DFT results

r2SCAN+U predicts that KNaNpBr6 (P-31c) has an on-site magnetic moment m_Np of 2.99 μB.
r2SCAN+DMFT at 600 K with no U on the anions gives Ti2ScN3 (I4/mmm) (double counting: following, bands: r2scan, kelvin: 600, wavelength: 633) a PM-phase bandgap Eg in the DMFT calculation of optical spectra of 0.0 eV, a 633 nm optical reflectivity within DMFT of 53 %, an α(633 nm) from DMFT of 36.4 per μm, a DMFT optical spectral weight below 0.5 eV relative to band theory of 93 %, a DMFT solar absorptance of a flat metal surface of 41 % and a light transmittance τv (10 nm film, DMFT) of 75 %.
MACE-MPA-0 (machine-learned potential) predicts that BiIn4 (P-3m1) has an average volume per atom of 29 Å³ per atom.
GGA-PBEsol predicts that Mn3Ge (P6_3/mmc) (+2.4% [1-100] uniaxial strain, lateral dimensions fixed) has an avg. NN distance rNN of 2.484 Å, a shortest Mn nearest-neighbour distance of 2.447 Å and a d_max from Mn to its first coordination shell of 2.678 Å.
r²SCAN predicts that Ba2V2O7 (barium divanadate) (C2/m) has a hull distance of 64 meV atom⁻¹, a cohesive energy Ec of 6.01 eV/atom and a D_calc of 4.02 g/cc.
r2SCAN+rVV10 with HSE06 band edges predicts that a hydrogen interstitial (H_i) in CuSbS3 (R-3) (at the defect's most favorable μ limit) (remark: further charges may be stable) has a formation energy E_f of the defect with charge +1 for a Fermi level at the top of the valence band of 0.10 eV.
r²SCAN gives the (110) facet of Nb3Si (I-4) an electron work function of 3.7 eV.
r²SCAN predicts that Zr6CoNi (Amm2) has a mean atoms-in-molecules (AIM) charge on Zr of 0.63 e, a mean atoms-in-molecules (AIM) charge on Co of -1.93 e and a mean atoms-in-molecules (AIM) charge on Ni of -1.85 e.
r²SCAN gives La4Ni3Ag (Pmm2) a bulk elastic modulus of 54 GPa.
r2SCAN with HSE06 band edges predicts that a missing magnesium atom (v_Mg) in MgCa4Si2N6 (Fddd) has a double acceptor level (-1/-2) above Ev of 1.08 eV and a double acceptor level (-1/-2) below Ec of 2.57 eV.
PET-OMat-S (machine-learned potential) gives CaSrAsCl (R3m) a ΔHf of -1.7 eV/atom.
r²SCAN gives Mn5B3 (I4/mcm) a mean vibrational wavenumber of the Mn sublattice of 262 cm-1 and a mean vibrational wavenumber of the B sublattice of 544 cm-1.
r2SCAN+SOC gives hole transport in Bi2MgSrBa (Cmc2_1) (remark: The undoped crystal's own electrons and holes change the coefficient by 10 μV/K or more up to 10¹⁹ per cm³ at 600 K and up to 10¹⁹ at 900 K, and the second set's often at heavier doping and lower temperature too. Those values, of which some even have their sign reversed, hang on the gap, and on giving electrons and holes the same relaxation time. r2SCAN usually makes a gap too narrow. HSE06 gives these bands a gap of 0.32 eV) a S at carrier concentration 1e+18 cm⁻³ and T = 300 K of 322 μV/K, a S at carrier concentration 1e+19 cm⁻³ and T = 300 K of 151 μV/K and a S at carrier concentration 1e+20 cm⁻³ and T = 300 K of 67 μV/K.
r²SCAN predicts that Mg3InGa3 (C2/m) has a hyperbolic window width of 0.00 eV and an interband ε2 averaged over 800–2500 nm of 53.
MS0 predicts that V2MnS6 (C2/m) (remark: doubtful) has a density of states within about 0.2 eV of the Fermi energy of 0.233 states/eV per atom, a spin polarization near EF of -52.84 % and a highest spin moment of any atom of 2.111 μB.
r2SCAN with HSE06 band edges gives Y on Sc's site in YScO3 (Pnma) (in the growth that favours it most) (remark: further charges may be stable) a formation energy E_f of the defect with charge 0 for a Fermi level at the top of the valence band of 0.78 eV.